Calculated properties

crystal  space group  method  result
ZrCoGaAl4  P4/mmm  r²SCAN  cell volume 111.0 Å³; number of formula units Z 1
rock-salt scandium arsenide  Fm-3m  AM05  unit cell volume 158.8 Å³; number of formula units Z 4
Si2SnSr2  P2/m  HSE06  volume of the conventional unit cell (Z = 1) 135.1 Å³; volume per atom 27.02 Å³
La6Mg2Pt  P-62m  PBEsol  unit cell volume (Z = 1) 271.8 Å³
IrLaSi  P2_13  OFR2  cell volume 259.0 Å³; number of formula units Z 4
CuMg2Zr  P4/mmm  EAM (force field)  cell volume V (Z = 1) 76.76 Å³
GaMgNi2  Fm-3m  HSE06  unit cell volume 201.9 Å³; number of formula units Z 4
BaAuSi  P-6m2  r²SCAN  conventional cell volume (Z = 1) 81.63 Å³